Simulation summary

Compound & Symmetry & Method & Result \\
\hline
TiNbP & Pnma & DFT-r2SCAN & energy above hull (E_hull) 40 meV atom⁻¹; E_coh per atom 5.89 eV/atom; DOS(E_F) 0.46 per eV per atom; unenhanced Sommerfeld coefficient γ 3.27 mJ/(mol K²); density ρ 6.14 g cm⁻³ \\
B2Mn5Mo2Si & P4/mbm & DFT-r2SCAN & energy above hull (E_hull) 177 meV atom⁻¹; E_coh per atom 4.63 eV/atom; DOS(E_F) 0.68 per eV per atom; unenhanced Sommerfeld coefficient γ 16.0 mJ/(mol K²); density ρ 7.60 g cm⁻³ \\
Hf3Ti2Ir3 & P63/mcm & DFT-r2SCAN & energy above hull (E_hull) 0.0 meV atom⁻¹; E_coh per atom 7.13 eV/atom; DOS(E_F) 0.91 per eV per atom; unenhanced Sommerfeld coefficient γ 17.20 mJ/(mol K²); density ρ 14.36 g cm⁻³; DFT+SOC formation energy -0.914 eV/atom \\
CoGeZr & P-62m & DFT-r2SCAN & energy above hull (E_hull) 12 meV atom⁻¹; E_coh per atom 5.44 eV/atom; DOS(E_F) 0.37 per eV per atom; unenhanced Sommerfeld coefficient γ 2.61 mJ/(mol K²); density ρ 7.88 g cm⁻³ \\
NbPt6Sc & P4/mmm & DFT-r2SCAN & energy above hull (E_hull) 1 meV atom⁻¹; E_coh per atom 6.49 eV/atom; DOS(E_F) 0.16 per eV per atom; unenhanced Sommerfeld coefficient γ 3.12 mJ/(mol K²); density ρ 17.26 g cm⁻³; DFT+SOC formation energy -0.896 eV/atom \\
IrLa4Ni & C2/m & DFT-r2SCAN & energy above hull (E_hull) 35 meV atom⁻¹; E_coh per atom 5.00 eV/atom; DOS(E_F) 0.89 per eV per atom; unenhanced Sommerfeld coefficient γ 12.60 mJ/(mol K²); density ρ 6.93 g cm⁻³; DFT+SOC formation energy -0.405 eV/atom \\
Nb6GaAl & Pm-3 & DFT-r2SCAN & energy above hull (E_hull) 37 meV atom⁻¹; E_coh per atom 5.86 eV/atom; DOS(E_F) 1.44 per eV per atom; unenhanced Sommerfeld coefficient γ 27.12 mJ/(mol K²); density ρ 7.85 g cm⁻³ \\
LaNiAuGe2 & P4/nmm & DFT-r2SCAN & energy above hull (E_hull) 0.0 meV atom⁻¹; E_coh per atom 4.68 eV/atom; DOS(E_F) 0.36 per eV per atom; unenhanced Sommerfeld coefficient γ 4.25 mJ/(mol K²); density ρ 9.57 g cm⁻³; DFT+SOC formation energy -0.732 eV/atom \\